Calculated properties

* YScAuAg [P4mm]: PET-OMAD-S (machine-learned potential) volume of the conventional unit cell (Z = 1) 83.16 Å³